1. Ce2RuN3 (Immm): r²SCAN cell volume V (Z = 2) 166.7 Å³
2. cubic Au4Al5Ga3 (P-43m, cubic): GGA-PBEsol cell volume V 217.6 Å³, number of formula units Z 1, volume per atom 18.13 Å³
3. tetragonal BaSrIn (I4mm, tetragonal): r²SCAN cell volume V 266.6 Å³, number of atoms in the cell 6
4. rhombohedral Ga2SeS (R3m, rhombohedral): r2SCAN+D3(BJ) cell volume V (hexagonal axes) 276.7 Å³, number of formula units Z 3